Computed values

| formula | symmetry | case | theory | median phonon mean free path for heat conduction [nm] | κ-weighted median phonon speed [km s⁻¹] | thermal-conductivity-weighted median phonon lifetime [ps] |
|---|---|---|---|---|---|---|
| Ca6Bi2AsP | P21/c | at 300 K | r2SCAN+rVV10 | 6.5 | 1.7 | 5.2 |
| lithium nitride hydride | I41/a | T = 300 K | DFT-r2SCAN | 17 | 5.3 | 2.7 |
| CaMn3O(PO4)3 | P21/m | T = 300 K | r2SCAN+U | 3.1 | 2.6 | 1.4 |
| Zn2InSbO6 | R3 | T = 600 K | DFT-r2SCAN | 17 | 3.0 | 4.9 |